Formula	Space group	Theory	Result
HfRh6Sn	P4/mmm	r2SCAN	volume of the unit cell (8 atoms) 120.6 Å³
Co8Fe	I4/mmm, #139	EAM (force field)	volume of the unit cell 201.6 Å³; number of formula units Z 2
ErLi2RbCl6	P312, #149	r2SCAN+rVV10	volume of the unit cell (Z = 1) 281.1 Å³; volume per atom 28.11 Å³
ordered Cd0.75Zn0.25Pt	I4/mmm, #139	r2SCAN+D3(BJ)-ATM	volume of the unit cell (16 atoms) 259.1 Å³; volume per atom 16.19 Å³
Ni3Sr5O12	P-1, #2	r2SCAN+U	volume of the unit cell 263.0 Å³; number of atoms in the cell 20
SrMgCu	P4/nmm	PET-OMAD-S (machine-learned potential)	volume of the unit cell 151.6 Å³; number of formula units Z 2
zinc-blende cadmium telluride	-	SCAN+rVV10	volume of the unit cell (8 atoms) 274.5 Å³
Bi2RhSr6	P-62m, #189	r2SCAN+rVV10	volume of the unit cell 322.0 Å³; number of formula units Z 1; volume per atom 35.78 Å³
AlWS4	C2/m, #12	PET-MAD-S 1.6 (machine-learned potential)	volume of the unit cell 452.7 Å³; number of formula units Z 4
GaCrNbC	P63mc, #186	PBEsol	volume of the unit cell (8 atoms) 100.2 Å³
Mo4N3	I4/mmm, #139	MACE-MPA-0 (machine-learned potential)	volume of the unit cell (Z = 2) 157.0 Å³
Ag2H	P-3m1, #164	LDA	volume of the unit cell 34.68 Å³; number of atoms in the cell 3
Mg3O2S	Pmmn, #59	r2SCAN+rVV10	volume of the unit cell 146.0 Å³; number of formula units Z 2
WCr3	Immm, #71	PET-OMat-S (machine-learned potential)	volume of the unit cell (8 atoms) 102.6 Å³
Sn2CGe	P3m1, #156	PBEsol	volume of the unit cell 160.9 Å³; number of atoms in the cell 8; volume per atom 20.11 Å³
Bi2S2BrI	Pmm2, #25	r2SCAN+D3(BJ)	volume of the unit cell 197.7 Å³; number of formula units Z 1